DFT results

| crystal | space group | method | result |
|---|---|---|---|
| orthorhombic La3SbN | No. 65 | r2SCAN+rVV10 | energy above the convex hull 45 meV per atom; E_coh 5.31 eV atom⁻¹; DOS at the Fermi level 0.60 per eV per atom; bare electronic specific heat coefficient γ 7.10 mJ/(mol K²); ρ_calc 7.03 g/cm³; ΔE_f with SOC -1.254 eV atom⁻¹ |
| rhombohedral Rb8In11 | No. 167 | r²SCAN | energy above the convex hull 0.0 meV per atom; E_coh 1.97 eV atom⁻¹; DOS at the Fermi level 0.24 per eV per atom; bare electronic specific heat coefficient γ 10.6 mJ/(mol K²); ρ_calc 3.98 g/cm³ |